Computed values

* CaSiB3 (P4/mbm): r²SCAN theoretical VBM–CBM gap 0.0 eV
* BiAlIrO6 (P312): HSE06 theoretical VBM–CBM gap 0.9 eV